Computed values

## cubic CuLi3I4 [#215]
DFT (r2SCAN) results
unit cell volume (8 atoms): 250.5 Å³

## ScCr2Ge2 [I4/mmm]
PBEsol+U results
unit cell volume (10 atoms): 156.8 Å³